First-principles data

Ir3Ti4 (P63/m, #176)
functional: PBEsol
unit-cell volume: 212.5 Å³
number of formula units Z: 2
volume per atom: 15.18 Å³

TaTe2 (Pnma, #62)
functional: r2SCAN+D4
unit-cell volume (12 atoms): 324.5 Å³